Calculations on TiV6W (Amm2) with r²SCAN yield a C11 of 229 GPa, a C12 of 132 GPa, a C13 of 114 GPa, a C22 of 222 GPa, a C23 of 116 GPa and a C33 of 241 GPa.